Computed values

cubic SnPdNi2 (Fm-3m)
functional: DFT (PBE)
unit-cell volume: 227.5 Å³
number of atoms in the cell: 16

rhombohedral ZnHgS2 (R3m)
functional: Stillinger-Weber (force field)
unit-cell volume (hexagonal axes, 12 atoms): 267.8 Å³

rhombohedral Al3ScO6 (R-3)
functional: DFT (PBEsol)
unit-cell volume (hexagonal axes): 294.6 Å³
number of formula units Z: 3

In3GaP2Sb2 (Amm2)
functional: HSE06 hybrid DFT
unit-cell volume: 457.2 Å³
number of formula units Z: 2

orthorhombic Al8Ba3 (Immm)
functional: DFT (PBE)
unit-cell volume: 605.9 Å³
number of atoms in the cell: 22

tetragonal AlW2 (I4/mmm)
functional: r2SCAN meta-GGA
unit-cell volume (6 atoms): 93.30 Å³

LaTaO4 (P21/c)
functional: r2SCAN meta-GGA
unit-cell volume: 636.0 Å³
number of atoms in the cell: 48

rhombohedral AlTlPAs (R3m)
functional: PET-OMat-S (machine-learned potential)
unit-cell volume (hexagonal axes): 309.3 Å³
number of atoms in the cell: 12

trigonal GaInP2 (P3m1)
functional: DFT (PBEsol)
unit-cell volume: 272.3 Å³
number of formula units Z: 3

cubic Rh2MgSi (Fm-3m)
functional: HSE06 hybrid DFT
unit-cell volume: 208.9 Å³
number of atoms in the cell: 16

rhombohedral Sb2S3 (R-3m)
functional: PBE+D3(BJ)
unit-cell volume (hexagonal axes): 355.0 Å³
number of atoms in the cell: 15

Heusler-type Mn3Si
functional: DFT (PBEsol)
remark: doubtful
unit-cell volume: 172.4 Å³
number of atoms in the cell: 16

orthorhombic InSr2N (Cmcm)
functional: r2SCAN meta-GGA
unit-cell volume (Z = 4): 417.9 Å³
volume per atom: 26.12 Å³

cubic AlLa3 (Pm-3m)
functional: r2SCAN meta-GGA
unit-cell volume (4 atoms): 124.1 Å³

Pd2Co5NiGe4 (Fmm2)
functional: SevenNet-0 (machine-learned potential)
unit-cell volume (Z = 4): 628.6 Å³

monoclinic Ag2K2GeSe4 (C2/c)
functional: r2SCAN meta-GGA
unit-cell volume: 1005 Å³
number of atoms in the cell: 36

Sc5Bi4Te (I4/m)
functional: r2SCAN+rVV10
unit-cell volume: 528.8 Å³
number of formula units Z: 2

trigonal BiI3 (P-31m)
functional: PBE+D3(BJ)
unit-cell volume: 338.5 Å³
number of formula units Z: 2

tetragonal ZrHfGe2O8 (P422)
functional: MACE-MPA-0 (machine-learned potential)
unit-cell volume: 126.9 Å³
number of formula units Z: 1
volume per atom: 10.57 Å³

rhombohedral Hf3MnSe8 (R-3m)
functional: r2SCAN+rVV10
unit-cell volume (hexagonal axes): 893.9 Å³
number of formula units Z: 3

monoclinic ScP3O9 (Cc)
functional: r2SCAN meta-GGA
unit-cell volume (Z = 4): 693.2 Å³

rhombohedral Ti3MgLa2Ba2O12 (R-3m)
functional: r2SCAN meta-GGA
unit-cell volume (hexagonal axes, 60 atoms): 746.4 Å³
volume per atom: 12.44 Å³

orthorhombic Mo2WO8 (Cmmm)
functional: r2SCAN+rVV10
unit-cell volume: 290.4 Å³
number of atoms in the cell: 22
volume per atom: 13.20 Å³

cubic Cd2CaSr (Fm-3m)
functional: r2SCAN+SOC
unit-cell volume: 486.4 Å³
number of formula units Z: 4

tetragonal MoNb8 (I4/mmm)
functional: r2SCAN meta-GGA
unit-cell volume (Z = 2): 318.9 Å³
volume per atom: 17.72 Å³

Fe4AlSi3 (Im-3m)
functional: r2SCAN meta-GGA
unit-cell volume: 165.8 Å³
number of atoms in the cell: 16

Pb2NbO4 (I4/mmm)
functional: SevenNet-0 (machine-learned potential)
unit-cell volume (14 atoms): 218.2 Å³

hexagonal Re2N (P63/mmc)
functional: r2SCAN meta-GGA
unit-cell volume: 68.46 Å³
number of formula units Z: 2

cubic AlMo3V4 (Im-3m)
functional: r2SCAN meta-GGA
unit-cell volume: 228.2 Å³
number of formula units Z: 2

ScZr3Mn8 (Cm)
functional: r2SCAN meta-GGA
unit-cell volume (Z = 2): 400.3 Å³

orthorhombic Al5Zn (Amm2)
functional: r2SCAN meta-GGA
unit-cell volume: 190.0 Å³
number of formula units Z: 2

tetragonal Zn4Pd4Mg3 (I4/mmm)
functional: r2SCAN meta-GGA
unit-cell volume (Z = 2): 333.3 Å³
volume per atom: 15.15 Å³